CoTh2N3 (space group Immm) by DFT-r2SCAN → net magnetic moment 0.00 μB/formula unit